DFT results

[DFT (LDA)] Al4P3N (#215): longitudinal wave speed cL in a polycrystal = 8.386 km/s, vt (polycrystal) = 4.752 km/s, θD from elastic constants = 612.3 K
[r²SCAN with HSE06 band edges] InGa2N3 (#36), Ga-site vacancy (remark: further charges may be stable): (-1/-2) double acceptor level above the valence band = 1.79 eV, (-1/-2) double acceptor level below the conduction band = 0.38 eV